With r2SCAN, we obtain for LaIrPF (space group P4/nmm) a field gradient Vzz (F) of 1.55 ×10²¹ V/m² and a field gradient's asymmetry (F) of 0.00.

With r2SCAN, we obtain for BaSrAg2O4 (space group I4/mmm) a field gradient Vzz (Sr) of -1.98 ×10²¹ V/m², a field gradient's asymmetry (Sr) of 0.00, a quadrupole coupling size (Sr) of 14.6 MHz, a highest NQR line (Sr) of 2.44 MHz, a field gradient Vzz (O) of 16.1 ×10²¹ V/m² and a field gradient's asymmetry (O) of 0.25.

Calculations on Sc3Co (space group Pnma) with r2SCAN yield a field gradient Vzz (Co) of 6.71 ×10²¹ V/m², a field gradient's asymmetry (Co) of 0.44, a quadrupole coupling size (Co) of 68.2 MHz and a highest NQR line (Co) of 14.3 MHz.

Calculations on La6RhIr2 (space group C2/c) with r2SCAN yield a field gradient Vzz (Rh) of 2.66 ×10²¹ V/m² and a field gradient's asymmetry (Rh) of 0.28.

Calculations on Zr6IrIn (space group R-3) with r2SCAN yield a field gradient Vzz (Zr) of 9.17 ×10²¹ V/m², a field gradient's asymmetry (Zr) of 0.83, a quadrupole coupling size (Zr) of 39.0 MHz, a highest NQR line (Zr) of 10.6 MHz and a field gradient's asymmetry (In) of 0.00.

Calculations on BiSe2 (space group C2/m) with r²SCAN+rVV10 yield a field gradient Vzz (Bi) of -26.4 ×10²¹ V/m², a field gradient's asymmetry (Bi) of 0.27, a quadrupole coupling size (Bi) of 270 MHz and a highest NQR line (Bi) of 44.7 MHz.

With r2SCAN, we obtain for MoPd2Ge3 (space group Pmc2_1) a field gradient Vzz (Mo) of -2.91 ×10²¹ V/m², a field gradient's asymmetry (Mo) of 0.31, a quadrupole coupling size (Mo) of 1.55 MHz and a highest NQR line (Mo) of 0.455 MHz.

With r²SCAN+rVV10, we obtain for NaAg2CeCl8 (space group P2/m) a field gradient Vzz (Na) of -0.195 ×10²¹ V/m², a field gradient's asymmetry (Na) of 0.42, a quadrupole coupling size (Na) of 0.490 MHz, a highest NQR line (Na) of 0.252 MHz, a field gradient Vzz (Ag) of -2.86 ×10²¹ V/m² and a field gradient's asymmetry (Ag) of 0.55.

With r²SCAN+rVV10, we obtain for RbAgZnCl4 (space group P2_1/m) a field gradient Vzz (Rb) of -1.83 ×10²¹ V/m², a field gradient's asymmetry (Rb) of 0.23, a quadrupole coupling size (Rb) of 5.90 MHz, a highest NQR line (Rb) of 2.98 MHz, a field gradient Vzz (Ag) of -4.99 ×10²¹ V/m² and a field gradient's asymmetry (Ag) of 0.73.

Calculations on RbKIn2O2 (space group Cm) with r2SCAN yield a field gradient Vzz (Rb) of -4.64 ×10²¹ V/m², a field gradient's asymmetry (Rb) of 0.75, a quadrupole coupling size (Rb) of 15.0 MHz, a highest NQR line (Rb) of 8.17 MHz, a field gradient Vzz (K) of -1.60 ×10²¹ V/m² and a field gradient's asymmetry (K) of 0.30.

With r2SCAN, we obtain for TlCaO2Br (space group P2_1/m) a field gradient Vzz (Br) of 17.0 ×10²¹ V/m², a field gradient's asymmetry (Br) of 0.03, a quadrupole coupling size (Br) of 127 MHz and a highest NQR line (Br) of 63.5 MHz.

With r2SCAN, we obtain for Sc2Mg2Fe (space group I4/mmm) a field gradient Vzz (Sc) of 1.13 ×10²¹ V/m², a field gradient's asymmetry (Sc) of 0.00, a quadrupole coupling size (Sc) of 6.00 MHz, a highest NQR line (Sc) of 1.29 MHz, a field gradient Vzz (Mg) of -0.29 ×10²¹ V/m² and a field gradient's asymmetry (Mg) of 0.00.